First-principles data

the study of adsorption in HSE06 (starting from r2SCAN+rVV10's structures) run on Cl5Pu [No. 15], (110) surface finished: HSE06 adsorption energy of CO = 0.00 eV